DFT results

Q: What does r2SCAN+U give for ULiNa2Br6 in P2_1/c, #14?
A: The quadrupole coupling size (Li) is 0.052 MHz and the highest NQR line (Li) is 0.027 MHz.

Q: What does DFT-HSE06 give for LiOsF6 in R-3?
A: The electronic permittivity is 2.33, the refractive index is 1.53, the birefringence is 0.003, the reflectance below the gap is 0.043 and the electronic polarisability is 7.33 Å³ per formula unit.

Task: estimate the DFT-r2SCAN result for ZnPd5Mg4 in P4/mmm, #123.
Answer: bulk modulus 113 GPa

Q: What does r2SCAN+rVV10 give for Fm-3m NaBr(100) on top of P4_2/mnm FeGa3(001)?
A: The work of separation is 0.343 J/m², the shortest distance across is 2.77 Å and the interface dipole is -0.761 eV.